Computed values

formula, symmetry, case, functional, "intrinsic (phonon-limited) resistivity ρ_e-ph at T = 300 K (r²SCAN plus SOC correction, if any) [μΩ cm]", "electronic mean free path ℓ at T = 300 K from r²SCAN, with any spin–orbit coupling correction included [nm]"
Ni2Cu3Be4Ga, "P4/mmm, tetragonal", spin-orbit: if heavy, "phonons alone in r2SCAN, at 300 K", 7.08, 12.5
Pd6Zn5, I4/mmm, spin-orbit: if heavy, "phonons alone in r2SCAN, at 300 K", 4.20, 31.2
Na5Ca2, "R-3m, rhombohedral", spin-orbit: if heavy, "phonons alone in r2SCAN, at 300 K", 6.38, 27.4